Formula  Symmetry  Theory  Average ε_∞  n_∞ (orientational average)
ScK2SbTeS3  Pm  DFT-r2SCAN  7.070  2.659
InYNa2I6  R3  DFT-r2SCAN  4.022  2.006